Calculated properties

At the DFT (r2SCAN) level, orthorhombic SrMg6Ni6 [Immm] shows an absorptive part of the interband relative permittivity at 0.5 eV of 77, an absorptive part of the interband relative permittivity at 0.75 eV of 43, an absorptive part of the interband relative permittivity at 1 eV of 30, an absorptive part of the interband relative permittivity at 1.25 eV of 26, an absorptive part of the interband relative permittivity at 1.5 eV of 24 and an absorptive part of the interband relative permittivity at 2 eV of 14.
According to DFT (r2SCAN), rhombohedral Sr6NiAu2 [R-3] has a density of states at the Fermi level with spin-orbit coupling of 0.58 per eV per atom.
At the r2SCAN+rVV10 with HSE06 band edges level, Cmcm ScGe2(010) on F-43m AlSb(100) (remark: this method failed a lab check: a barrier's change between two metals on one substrate) shows a φBn of 1.01 eV and a φBp of 0.55 eV.
At the r2SCAN+rVV10 level, monoclinic Al2SnOCl6 [P2_1/c] shows a zz component of the Sn electric-field-gradient tensor in its principal axis system of -12.0 ×10²¹ V/m², a tin electric field gradient (EFG) asymmetry parameter of 0.46, a zz component of the O electric-field-gradient tensor in its principal axis system of -4.65 ×10²¹ V/m², an oxygen electric field gradient (EFG) asymmetry parameter of 0.01, an absolute value of the nuclear quadrupole coupling constant of oxygen of 2.88 MHz and a highest nuclear quadrupole resonance frequency of oxygen of 0.864 MHz.
According to r2SCAN+rVV10, trigonal Cu2MgTe2 [P-3m1] (ISPIN = 1) has a calculated density of 6.28 g/cm³ and a cohesive energy (E_coh) of 3.37 eV/atom.
According to DFT (r2SCAN), Pb3MoO6 [C2/m] (-1% biaxial strain in the (001) plane) has a computed Eg of 1.20 eV.
According to r2SCAN+rVV10, SiS2(010) with a Mn2Au(110) overlayer (remark: this method failed a lab check: work of separation) has a W_sep of 0.611 J m⁻².
According to DFT (r2SCAN), tetragonal LaCuAsO [P4/nmm] has a ħω_p (intraband, unscreened) of 3.32 eV, a minimum unscreened plasma energy over polarizations of 0.84 eV, a lowest plasmon excitation energy of 1.47 eV, a transparency bandwidth above the plasmon resonance of 0.56 eV, an αs (opaque sample) of 62 % and a T_vis of a 10 nm film of 60 %.
According to DD-RSH-CAM with spin-orbit coupling, cubic In3AlP4 [P-43m] has a computed Eg^dir − Eg (DD-RSH-CAM) of 0.00 eV.
At the r2SCAN+rVV10 level, tetragonal Ba3InS4Cl [I4/mcm] shows a formation energy relative to the convex hull of 0.0 meV atom⁻¹, a cohesive energy (E_coh) of 4.69 eV/atom and a calculated density of 4.57 g/cm³.
At the r2SCAN+SOC level, trigonal LaPt2ZnSi2 [P-3m1] shows a DOS near EF (about ±0.2 eV) of 0.425 states/eV per atom.
At the hybrid DFT (HSE06) level, Na3CdH5 [I4/mcm] shows a computed Eg^dir of 4.575 eV.